Simulation summary

TiAl$_{2}$ (I4/mmm) by r²SCAN => unit cell volume 95.76 Å³, number of atoms in the cell 6
La$_{2}$ScTe (R-3m) by SevenNet-l3i5 (machine-learned potential) => unit cell volume (hexagonal axes, Z = 3) 420.7 Å³
BiNiO$_{3}$ (Pnma) by r2SCAN+U => unit cell volume (80 atoms) 984.0 Å³
RbMnO$_{2}$ (P-4) by r²SCAN => unit cell volume 531.8 Å³, number of atoms in the cell 32
InZrN (P4/nmm) by r²SCAN => unit cell volume 104.8 Å³, number of formula units Z 2, volume per atom 17.47 Å³
Zr$_{2}$MnZn (P4/mmm) by r²SCAN => unit cell volume 74.72 Å³, number of atoms in the cell 4
HfZrSiGeO$_{8}$ (I-4m2) by GGA-PBEsol => unit cell volume 272.0 Å³, number of atoms in the cell 24
HfVAl$_{6}$ (P4/mmm) by r2SCAN-L => unit cell volume 124.9 Å³, number of atoms in the cell 8
Mn2Nb2O7 (C2/m) by r2SCAN+U => unit cell volume 313.3 Å³, number of formula units Z 2, volume per atom 14.24 Å³
Li3NiH6 (R-3m) by r²SCAN => unit cell volume (hexagonal axes, Z = 3) 238.2 Å³
Ru$_{2}$CuAl (Pmmm) by LDA => unit cell volume (4 atoms) 50.18 Å³
LiAuC2 (P-6m2) by r²SCAN => unit cell volume 65.46 Å³, number of formula units Z 1
CsAgC$_{2}$ (P4$_{2}$/mmc) by LDA => unit cell volume 217.5 Å³, number of atoms in the cell 8
Cu$_{3}$Be$_{2}$O$_{5}$ (P4$_{2}$/mmc) by r2SCAN+U => unit cell volume (20 atoms) 182.0 Å³
SiI$_{2}$ (R-3m) by r2SCAN+D4 => unit cell volume (hexagonal axes) 314.3 Å³, number of formula units Z 3
AgCuRh$_{2}$O$_{4}$ (R-3m) by r2SCAN+U => unit cell volume (hexagonal axes, 24 atoms) 293.8 Å³